Computed values

According to MACE-MPA-0 (machine-learned potential), In3N2Sb (space group I-4m2, no. 119) has a cell volume of 257.1 Å³, a number of atoms in the cell of 12 and a volume per atom of 21.42 Å³.

According to PBEsol+U, ordered Mg0.25Cd0.75Te (space group P-4m2, no. 115) has a unit-cell volume (8 atoms) of 272.0 Å³.

At the AM05 level, Sc3Te (space group Cmcm, no. 63) shows a unit cell volume (16 atoms) of 367.9 Å³ and a volume per atom of 23.00 Å³.

According to GGA-PBEsol, CaPd2Sn (space group R-3m, no. 166) has a unit cell volume (hexagonal axes, 12 atoms) of 244.9 Å³.

At the GGA-PBEsol level, MnTi2SnO6 (space group R3, no. 146) shows a cell volume V (hexagonal axes, Z = 3) of 340.1 Å³ and a volume per atom of 11.34 Å³.

According to r²SCAN, Ti3Zn2Al2 (space group Cmmm) has a cell volume V (Z = 2) of 217.6 Å³ and a volume per atom of 15.54 Å³.

At the GGA-PBEsol level, LiScHf2N4 (space group I-4m2, no. 119) shows a volume of the unit cell (Z = 2) of 175.8 Å³.

At the r2SCAN+U level, TlMnF4 (space group C2/c) shows a unit cell volume of 362.6 Å³ and a number of atoms in the cell of 24.

At the GGA-PBEsol level, Mn5PtC2 (space group Immm, no. 71) shows a unit cell volume (16 atoms) of 158.6 Å³.

At the r2SCAN+rVV10 level, K2Tl2Al3F13 (space group P-1) shows a cell volume V (Z = 1) of 301.6 Å³.

At the vdW-DF level, Li2SnBr6 (space group P-31m) shows a cell volume V of 271.4 Å³ and a number of atoms in the cell of 9.

According to GGA-PBEsol, Si3CoPt4 (space group C2/m, no. 12) has a conventional cell volume (Z = 2) of 220.5 Å³.

At the vdW-DF level, AuH (space group P63mc) (remark: doubtful) shows a unit-cell volume of 54.89 Å³ and a number of formula units Z of 2.

According to GGA-PBEsol, Ir3Pt (space group I4/mmm) has a volume of the conventional unit cell of 228.3 Å³, a number of formula units Z of 4 and a volume per atom of 14.27 Å³.

At the HSE level, cubic BaSnO3 (space group Pm-3m, no. 221) shows a conventional cell volume (Z = 1) of 70.00 Å³.

At the GGA-PBE level, La2I3 (space group R-3m, no. 166) shows a cell volume V (hexagonal axes) of 612.9 Å³ and a number of formula units Z of 3.

At the rVV10 level, ScNbZr2F6 (space group Amm2, no. 38) shows a volume of the unit cell (20 atoms) of 313.6 Å³.

At the GGA-PBEsol level, CuAl (space group P4/mmm, no. 123) shows a conventional cell volume (2 atoms) of 26.01 Å³ and a volume per atom of 13.00 Å³.

According to GGA-PBEsol, Mo3Al (space group Immm) has a unit-cell volume of 120.8 Å³, a number of atoms in the cell of 8 and a volume per atom of 15.11 Å³.

At the r²SCAN level, K2CuCl3 (space group I4/mmm, no. 139) shows a conventional cell volume of 316.7 Å³ and a number of formula units Z of 2.

According to GGA-PBE, LuIrC (space group P2_13, no. 198) has a cell volume of 177.6 Å³ and a number of atoms in the cell of 12.

According to HSE, Eu3Mg4Y (space group P4/mmm) has a unit-cell volume (Z = 1) of 264.3 Å³.

At the GGA-PBE level, LiOH (space group P4/nmm, no. 129) shows a conventional cell volume of 58.56 Å³, a number of atoms in the cell of 6 and a volume per atom of 9.760 Å³.

At the r²SCAN level, La8In3Sn (space group Pmmn, no. 59) shows a cell volume of 1586 Å³ and a number of formula units Z of 4.

At the r2SCAN+U level, Mg4CoV3P16O48 (space group P1) shows a volume of the unit cell of 864.7 Å³, a number of atoms in the cell of 72 and a volume per atom of 12.01 Å³.

According to r2SCAN+U, ordered CeI0.5Cl2.5 (space group Pm, no. 6) has a cell volume V (8 atoms) of 228.0 Å³.

At the r²SCAN level, Rb2NiH2 (space group I4/mmm, no. 139) shows a unit-cell volume of 221.3 Å³ and a number of atoms in the cell of 10.

According to r²SCAN, Ca2C3 (space group Fdd2) has a cell volume (Z = 8) of 603.6 Å³.

According to PBE0, CoBr2 (space group P-3m1) has a cell volume of 85.68 Å³ and a number of formula units Z of 1.

According to GGA-PBEsol, Mn4Rh4BiSb3 (space group P-43m) has a unit-cell volume (12 atoms) of 221.0 Å³.

According to GGA-PBEsol, CsRbSnBr6 (space group F-43m, no. 216) has a cell volume of 1231 Å³ and a number of atoms in the cell of 36.

At the r²SCAN level, TaV2Ni6Cd3 (space group Cmmm) shows a unit cell volume (Z = 2) of 326.3 Å³.